SnSi2O6 [C2/c, no. 15]
functional: r2SCAN, of the electrons alone, at long wavelengths
birefringence: 0.011
refractive index: 1.703

WAl6O12 [R-3, no. 148]
functional: r2SCAN, of the electrons alone, at long wavelengths
birefringence: 0.036
refractive index: 1.983

AgLaO2 [R-3m, no. 166]
functional: r2SCANh, of the electrons alone, at long wavelengths
birefringence: 0.059
refractive index: 2.056

SnTiF6 [P1, no. 1]
functional: r2SCAN, of the electrons alone, at long wavelengths
birefringence: 0.100
refractive index: 1.714